Computed values

Calculations on Zr5Al3C (space group P63/mcm, #193) with r2SCAN, from the optical spectrum yield a plasma energy of the free electrons of 3.45 eV.